Computed values

compound; symmetry; system; theory; remark; result
lutetium aluminum carbide LuAl3C3; No. 194; -; HSE06 + SOC; -; "intrinsic Saa(600 K) -512 μV/K; intrinsic Saa(900 K) -381 μV/K; intrinsic Seebeck coefficient along the c axis at 600 K 429 μV/K; intrinsic Seebeck coefficient along the c axis at 900 K 293 μV/K"
BaAgAs; P-6m2; -; r2SCAN+rVV10; -; bulk elastic modulus 53 GPa
ThSe3 (thorium triselenide); No. 11; hole transport; r2SCAN + SOC; The undoped crystal's own electrons and holes change the coefficient by 10 μV/K or more up to 10¹⁸ per cm³ at 900 K, and the second set's often at heavier doping and lower temperature too. Those values hang on the gap, and on giving electrons and holes the same relaxation time. r2SCAN usually makes a gap too narrow. HSE06 gives these bands a gap of 2.04 eV; "S (600 K, doping 1e+18 cm⁻³) 738 μV/K; S (600 K, doping 1e+19 cm⁻³) 540 μV/K; S (600 K, doping 1e+20 cm⁻³) 342 μV/K; S (600 K, doping 1e+21 cm⁻³) 154 μV/K"
KAg2AsCl6; No. 148; -; WC; doubtful; direction-averaged hole mass mh (harmonic mean) 2.717 mₑ
TaZn2; I4/mmm; -; PET-OMAD-S (machine-learned potential); -; average volume per atom 15 Å³/atom
silver cadmium scandium bromide AgCdScBr6; No. 163; -; r2SCAN + SOC; -; "valence-band spin-splitting energy 0.00 meV; valence-band spin-splitting coefficient α 0.00 eV Å; conduction band spin-splitting energy 0.00 meV; conduction-band spin-splitting coefficient α 0.00 eV Å"
ordered ZnGeAs0.5P1.5; No. 5; zinc vacancy defect (VZn); DFT-HSE06; further charges may be stable; "E(2+/+) - E_VBM 0.14 eV; E_CBM - E(2+/+) 1.66 eV; E(+/0) - E_VBM 0.31 eV; E_CBM - E(+/0) 1.48 eV; E(0/2-) - E_VBM 0.42 eV; E_CBM - E(0/2-) 1.38 eV"
Ba2Ag3Sn6; P-62m; -; DFT-r2SCAN; -; worst-axis resistivity scaling figure of merit ρ0 × λ 39.3 ×10⁻¹⁶ Ω m²